Simulation summary

* MgTi2O5 (Pmmn): PET-MAD-S 1.6 (machine-learned potential) cell volume V (16 atoms) 190.6 Å³, volume per atom 11.91 Å³
* orthorhombic Sr₂Bi₂S₅ (Pnma): r2SCAN+rVV10 unit-cell volume 934.2 Å³, number of formula units Z 4
* Sn2Ge3Si3 (Cm): GFN1-xTB (tight binding) volume of the conventional unit cell (16 atoms) 401.7 Å³
* beta-Mn-type Mo₃Al₂C: r2SCAN unit cell volume (24 atoms) 321.8 Å³
* rhombohedral Co₃PdSi₄ (R3): GFN1-xTB (tight binding) volume of the conventional unit cell (hexagonal axes) 294.8 Å³, number of formula units Z 3
* cubic Cs₂HgMnCl₆ (Fm-3m): r2SCAN+rVV10 volume of the conventional unit cell (40 atoms) 1103 Å³, volume per atom 27.57 Å³
* Li2TaNbO6 (R-3): PBEsol volume of the conventional unit cell (hexagonal axes) 316.8 Å³, number of formula units Z 3
* L12 Cu₃Al (Pm-3m): r2SCAN unit cell volume (Z = 1) 48.16 Å³
* tetragonal ZnIn₂SnP₄ (I-42m): HSE06+D3 unit cell volume 373.0 Å³, number of formula units Z 2
* KAg2NbSe4 (Ama2): r2SCAN+rVV10 volume of the conventional unit cell (32 atoms) 927.7 Å³
* Cu2CdGeTe2Se2 (Fmm2): SG4 conventional cell volume 805.2 Å³, number of atoms in the cell 32, volume per atom 25.16 Å³
* rhombohedral AgRu (R-3m): r2SCAN cell volume V (hexagonal axes, 6 atoms) 91.40 Å³
* zinc-blende CdSe: PET-OMAD-S (machine-learned potential) conventional cell volume 225.2 Å³, number of atoms in the cell 8
* Hf2ZrIrN (Cmcm): PBEsol unit cell volume 322.9 Å³, number of atoms in the cell 20
* cubic LuCu₄Ag (F-43m): r2SCAN cell volume V (Z = 4) 345.6 Å³, volume per atom 14.40 Å³
* monoclinic B₁₂P₆As₃Bi₂Sb (Pm): PET-OMAD-S (machine-learned potential) unit cell volume (24 atoms) 328.6 Å³
* hexagonal Ti₂SiGe (P-6m2): PBEsol conventional cell volume 67.65 Å³, number of atoms in the cell 4, volume per atom 16.91 Å³
* rhombohedral HgZnSeTe (R3m): BEEF-vdW unit cell volume (hexagonal axes, 24 atoms) 744.4 Å³, volume per atom 31.02 Å³
* WC-type NbN: PET-MAD-S 1.6 (machine-learned potential) cell volume V (2 atoms) 21.91 Å³
* triclinic Ni₄MnRe₂As₄TeO₂₆ (P-1): r2SCAN+U+rVV10 unit cell volume (Z = 2) 839.0 Å³
* GaB2N2As (P3m1): PBE cell volume V 63.76 Å³, number of formula units Z 1, volume per atom 10.63 Å³
* cubic Ba₃LaAu₄ (Im-3m): r2SCAN volume of the unit cell (16 atoms) 479.8 Å³
* hexagonal AgNiIn₂ (P-6m2): PBEsol cell volume V (4 atoms) 71.34 Å³
* orthorhombic ZrPtSi (Pnma): PBE conventional cell volume 198.6 Å³, number of atoms in the cell 12
* rhombohedral Ca₃Sn₄Te₇ (R3): r2SCAN+rVV10 conventional cell volume (hexagonal axes, Z = 3) 1352 Å³
* monoclinic Ge₄Se₃Te (Pm): r2SCAN+rVV10 unit cell volume 199.6 Å³, number of atoms in the cell 8, volume per atom 24.95 Å³
* orthorhombic Bi₂ScIrO₈ (Cmmm): r2SCAN unit cell volume (24 atoms) 316.1 Å³
* orthorhombic CSi₂ (Imma): PET-OMAD-S (machine-learned potential) unit-cell volume 146.8 Å³, number of atoms in the cell 12
* monoclinic LaRhPdSn₂ (P2₁/m): r2SCAN volume of the unit cell 223.5 Å³, number of atoms in the cell 10, volume per atom 22.35 Å³
* orthorhombic Ti₃Co₂PdSi₃ (Amm2): r2SCAN unit cell volume 241.2 Å³, number of atoms in the cell 18
* monoclinic Hf₃Ru₄N₇ (C2/m): r2SCAN unit cell volume (28 atoms) 297.2 Å³
* orthorhombic MgCdZn₂S₄ (Amm2): r2SCAN+D3(BJ)-ATM unit cell volume 343.3 Å³, number of formula units Z 2